First-principles data

Mg2V2O7 (P-1) was studied in r2SCAN, where its elastic constant C44 equals 37.2 GPa, its elastic constant C55 equals 47.8 GPa, its elastic constant C66 equals 54.2 GPa, its elastic constant C14 equals 6.4 GPa, its elastic constant C15 equals 3.6 GPa and its elastic constant C16 equals 8.1 GPa.